Computed values

[r²SCAN] Ba8P2Pt (C2/m): N(E_F) with SOC = 0.50 per eV per atom
[r²SCAN] barium trimolybdate (P21/c), neutral V_Mo defect, site 4e at 0.28 0.14 0.6, Mo-rich: formation energy = 11.05 eV
[r2SCAN+rVV10] Fm-3m Li2Te(111) on R-3m Bi4Te3(10-14): work of separation W_sep = 0.338 J/m^2, minimum distance across the interface d_min = 2.89 Å, interface dipole Δ = -0.783 eV
[r2SCAN + SOC] FeAsSe (Pmn21): MAE per unit volume = 0.24 MJ/m³, E_MCA = 0.073 meV per magnetic atom